We ran r2SCAN+U on quadruple perovskite CaCu<sub>3</sub>Fe<sub>4</sub>O<sub>12</sub> (Im-3, no. 204) and found that its incompressibility is 200 GPa.